DFT results

Within r²SCAN+U, NiHfF6 (Fm-3m, no. 225) is found to have an electron density of states mass of 44 m_e, an effective density of conduction states at 300 K of 7.3e+21 per cm³, a distance to the next conduction band of its spin of 0.00 eV, a hole mass of 15 m_e, a hole density of states mass of 33 m_e and an effective density of valence states at 300 K of 4.7e+21 per cm³.